DFT results

WSi (space group Pm-3m, #221) was studied in DFT (r2SCAN), where its mean density of states in a window of roughly ±0.2 eV centred on EF equals 1.060 states/eV per atom, its mean Fermi speed equals 4.826 10⁵ m/s, its orientationally averaged unscreened plasma frequency equals 8.187 eV and its ⟨ρλ⟩ (orientational average) equals 4.521 10⁻¹⁶ Ω m². Within DFT (r2SCAN), hcp Re (space group P63/mmc, #194) ((0001)-plane biaxial strain: -2.4%) is found to have a mean density of states in a window of roughly ±0.2 eV centred on EF of 0.698 states/eV per atom, an energy difference ΔE with respect to the unstrained lattice of 47.81 meV atom⁻¹ and an average in-plane stress (σxx + σyy)/2 (tensile > 0) of -22.36 GPa. NbTa2Si6 (space group C2/m, #12) was studied in DFT-LDA, where its mean density of states in a window of roughly ±0.2 eV centred on EF equals 0.295 states/eV per atom. V4CN3 (space group Pm-3m, #221) ([001] axis strained uniaxially by -3.6%) was studied in LAK, where its mean density of states in a window of roughly ±0.2 eV centred on EF equals 0.712 states/eV per atom.